Calculated properties

Calculations on holes in SrPdF4 (space group I4/mcm) with HSE06+SOC (remark: The holes are so heavy that they may hop rather than move in bands, which the calculation assumes) yield a highest power factor over relaxation time (300 K) of 6.5 ×10¹⁰ W/(m K² s), a highest power factor over relaxation time (600 K) of 4.4 ×10¹⁰ W/(m K² s) and a highest power factor over relaxation time (900 K) of 3.1 ×10¹⁰ W/(m K² s). With r2SCAN+SOC, we obtain for holes in stannite Cu2ZnGeTe4 (remark: The undoped crystal's own electrons and holes change the coefficient by 10 μV/K or more up to 10²⁰ per cm³ at 300 K, up to 10²⁰ at 600 K and up to 10²⁰ at 900 K, and the second set's often at heavier doping and lower temperature too. Those values, of which some even have their sign reversed, hang on the overlap, and on giving electrons and holes the same relaxation time. r2SCAN can close a real gap. HSE06 gives these bands a gap of 0.22 eV) a highest power factor over relaxation time (300 K) of 5.3 ×10¹⁰ W/(m K² s), a highest power factor over relaxation time (600 K) of 20 ×10¹⁰ W/(m K² s) and a highest power factor over relaxation time (900 K) of 39 ×10¹⁰ W/(m K² s). With HSE06+SOC, we obtain for holes in RbMo3Se3 (space group P63/m) a highest power factor over relaxation time (600 K) of 1.2 ×10¹⁰ W/(m K² s) and a highest power factor over relaxation time (900 K) of 0.22 ×10¹⁰ W/(m K² s). Calculations on holes in MgTi2O2(PO4)2 (space group P21/c) with r2SCAN+SOC yield a highest power factor over relaxation time (300 K) of 17 ×10¹⁰ W/(m K² s), a highest power factor over relaxation time (600 K) of 24 ×10¹⁰ W/(m K² s) and a highest power factor over relaxation time (900 K) of 24 ×10¹⁰ W/(m K² s). Calculations on holes in germanium selenide (space group R-3m) with r2SCAN+SOC (remark: The undoped crystal's own electrons and holes change the coefficient by 10 μV/K or more up to 10¹⁹ per cm³ at 300 K, up to 10²⁰ at 600 K and up to 10²⁰ at 900 K, and the second set's often at heavier doping and lower temperature too. Those values, of which some even have their sign reversed, hang on the gap, and on giving electrons and holes the same relaxation time. r2SCAN usually makes a gap too narrow. HSE06 gives these bands a gap of 0.23 eV) yield a highest power factor over relaxation time (300 K) of 5.0 ×10¹⁰ W/(m K² s), a highest power factor over relaxation time (600 K) of 13 ×10¹⁰ W/(m K² s) and a highest power factor over relaxation time (900 K) of 22 ×10¹⁰ W/(m K² s). With r2SCAN+SOC, we obtain for electrons in Cd2GeAs4 (space group Pnma) (remark: The undoped crystal's own electrons and holes change the coefficient by 10 μV/K or more up to 10¹⁸ per cm³ at 600 K and up to 10¹⁹ at 900 K, and the second set's often at heavier doping and lower temperature too. Those values hang on the gap, and on giving electrons and holes the same relaxation time. r2SCAN usually makes a gap too narrow. HSE06 gives these bands a gap of 0.66 eV) a highest power factor over relaxation time (300 K) of 10 ×10¹⁰ W/(m K² s), a highest power factor over relaxation time (600 K) of 25 ×10¹⁰ W/(m K² s) and a highest power factor over relaxation time (900 K) of 37 ×10¹⁰ W/(m K² s). Calculations on holes in Ba3CaPdO6 (space group R-3c) with HSE06+SOC yield a highest power factor over relaxation time (300 K) of 5.8 ×10¹⁰ W/(m K² s), a highest power factor over relaxation time (600 K) of 9.8 ×10¹⁰ W/(m K² s) and a highest power factor over relaxation time (900 K) of 12 ×10¹⁰ W/(m K² s). With r2SCAN+SOC, we obtain for n-type conduction in Y2HfO5 (space group Cmcm) a highest power factor over relaxation time (300 K) of 3.0 ×10¹⁰ W/(m K² s), a highest power factor over relaxation time (600 K) of 8.3 ×10¹⁰ W/(m K² s) and a highest power factor over relaxation time (900 K) of 15 ×10¹⁰ W/(m K² s). Calculations on holes in chalcopyrite BeGeAs2 with HSE06+SOC yield a highest power factor over relaxation time (with a coefficient of at least 100 microvolt per K, 300 K) of 6.2 ×10¹⁰ W/(m K² s), a highest power factor over relaxation time (with a coefficient of at least 100 microvolt per K, 600 K) of 25 ×10¹⁰ W/(m K² s) and a highest power factor over relaxation time (with a coefficient of at least 100 microvolt per K, 900 K) of 54 ×10¹⁰ W/(m K² s). With HSE06+SOC, we obtain for electrons in Ag2HgSnTe2Se2 (space group C2) a highest power factor over relaxation time (with a coefficient of at least 100 microvolt per K, 300 K) of 0.95 ×10¹⁰ W/(m K² s) and a highest power factor over relaxation time (with a coefficient of at least 100 microvolt per K, 600 K) of 2.6 ×10¹⁰ W/(m K² s). With HSE06+SOC, we obtain for holes in Sr2Bi2O5 (space group Pnma) a highest power factor over relaxation time (300 K) of 11 ×10¹⁰ W/(m K² s), a highest power factor over relaxation time (600 K) of 31 ×10¹⁰ W/(m K² s) and a highest power factor over relaxation time (900 K) of 45 ×10¹⁰ W/(m K² s). With HSE06+SOC, we obtain for holes in Cu2HgSiTe2S2 (space group C2) a highest power factor over relaxation time (with a coefficient of at least 100 microvolt per K, 300 K) of 3.6 ×10¹⁰ W/(m K² s).